Computed values

Nb3CoS6 [P6_322, no. 182] by r²SCAN => volume of the conventional unit cell 349.2 Å³, number of atoms in the cell 20
CsI3 [R-3m, no. 166] by MACE-MPA-0 (machine-learned potential) => cell volume V (hexagonal axes) 620.5 Å³, number of formula units Z 3
CrB-type PtHf by RPBE => volume of the unit cell (8 atoms) 154.9 Å³
Na6B2AsP3 [R3] by r²SCAN => unit cell volume (hexagonal axes) 826.4 Å³, number of atoms in the cell 36
Cd8S2Se3Te3 [Pmm2] by SevenNet-l3i5 (machine-learned potential) => cell volume (16 atoms) 432.8 Å³
Y5C [C2/m] by GGA-PBEsol => unit cell volume (Z = 2) 321.5 Å³, volume per atom 26.79 Å³
SnSc2GeSb2Te8 [C222, no. 21] by GGA-PBEsol => conventional cell volume 849.4 Å³, number of atoms in the cell 28, volume per atom 30.34 Å³
Ni13O14 [R-3, no. 148] by r²SCAN => unit cell volume (hexagonal axes) 742.0 Å³, number of formula units Z 3